1. ZnHf6Sb2 (P-62m), Sb-121 Mossbauer data: DFT-r2SCAN δ(Sb) relative to InSb 2.43 mm/s, quadrupolar coupling constant at the Sb nucleus -1.01 mm/s, Vzz(Sb) 2.30 ×10²¹ V/m², antimony electric field gradient (EFG) asymmetry parameter 0.00
2. SnPd6Ba2Sb (C2/m), Sb-121 Mossbauer data: DFT-r2SCAN δ(Sb) relative to InSb 2.18 mm/s, quadrupolar coupling constant at the Sb nucleus -4.15 mm/s, Vzz(Sb) 9.47 ×10²¹ V/m², antimony electric field gradient (EFG) asymmetry parameter 0.54
3. SbOF3 (Imma), Sb-121 Mossbauer data: r²SCAN+rVV10 δ(Sb) relative to InSb 7.67 mm/s, quadrupolar coupling constant at the Sb nucleus -16.43 mm/s, Vzz(Sb) 37.5 ×10²¹ V/m², antimony electric field gradient (EFG) asymmetry parameter 0.38
4. ZnAu6Sb (P4/mmm), Sb-121 Mossbauer data: DFT-r2SCAN δ(Sb) relative to InSb -2.87 mm/s, quadrupolar coupling constant at the Sb nucleus -4.12 mm/s, Vzz(Sb) 9.40 ×10²¹ V/m², antimony electric field gradient (EFG) asymmetry parameter 0.00
5. Pd12Mg3Sb (P4/mmm), Sb-121 Mossbauer data: DFT-r2SCAN δ(Sb) relative to InSb 0.20 mm/s, quadrupolar coupling constant at the Sb nucleus -0.46 mm/s, Vzz(Sb) 1.06 ×10²¹ V/m², antimony electric field gradient (EFG) asymmetry parameter 0.00
6. Y3SbSe2 (P-3m1), Sb-121 Mossbauer data: r²SCAN+rVV10 δ(Sb) relative to InSb 1.66 mm/s, quadrupolar coupling constant at the Sb nucleus -1.07 mm/s, Vzz(Sb) 2.44 ×10²¹ V/m², antimony electric field gradient (EFG) asymmetry parameter 0.00
7. Ti2ScSb (Cmcm), Sb-121 Mossbauer data: DFT-r2SCAN δ(Sb) relative to InSb 2.08 mm/s, quadrupolar coupling constant at the Sb nucleus -1.67 mm/s, Vzz(Sb) 3.80 ×10²¹ V/m², antimony electric field gradient (EFG) asymmetry parameter 0.03